monoclinic Mo2 Ta5 [C2/m] was studied in DFT-r2SCAN, where its cell volume V equals 241.8 Å³ and its number of formula units Z equals 2.
Within DFT-r2SCAN, tetragonal Hf2 N3 Ti1 [I4/mmm] is found to have a cell volume of 132.4 Å³, a number of formula units Z of 2 and a volume per atom of 11.04 Å³.
Within DFT-r2SCAN, orthorhombic In1 K2 Na3 O4 [Pnnm] is found to have a unit cell volume of 659.6 Å³ and a number of atoms in the cell of 40.
tetragonal Hf3 Pt1 Ru2 [P4/mmm] was studied in r2SCAN+rVV10, where its volume of the unit cell equals 102.8 Å³ and its number of formula units Z equals 1.